GeTe$_4$Tl$_2$Zn [I$\bar{4}$2m, No. 121]; r2SCAN+rVV10; net spin moment: 0.00 μB/atom
K$_2$PtSr$_2$ [P$\bar{3}$m1, No. 164]; r²SCAN; net spin moment: 0.00 μB/atom
InZrCl4F [C2/m]; r2SCAN+rVV10; net spin moment: 0.00 μB/atom
CaYPt [Pnma]; PBE; net spin moment: 0.00 μB/atom
CaCu$_3$O$_{12}$Ti$_4$ [Im$\bar{3}$, No. 204]; PBE; net spin moment: 0.15 μB/atom
CaO$_4$Tm$_2$ [Fd$\bar{3}$m, No. 227]; r2SCAN+rVV10 (remark: 4f moments left out); net spin moment: 0.00 μB/atom
Ti4CrMn6Fe [R-3m]; r²SCAN; net spin moment: 0.80 μB/atom
F$_6$FeLiMg [Pc, No. 7]; r2SCAN+U; net spin moment: 0.00 μB/atom
F$_3$ORu [Immm, No. 71]; r2SCAN+rVV10; net spin moment: 0.00 μB/atom
B$_2$Be$_2$O$_7$Th [Pmn2$_1$, No. 31]; r²SCAN; net spin moment: 0.00 μB/atom
COsTc$_2$ [P$\bar{3}$m1, No. 164]; r²SCAN; net spin moment: 0.00 μB/atom
CsO$_6$ScSn$_2$ [P2/m, No. 10]; r2SCAN+rVV10; net spin moment: 0.00 μB/atom